Within a hydrogen-like model (on r²SCAN+rVV10's band mass), Na replacing Ca in Ca3Sb2 (Pnma, no. 62) is found to have a defect's acceptor level, above the valence-band top of 0.05 eV and a defect's deepest level, from the nearer band edge of 0.05 eV.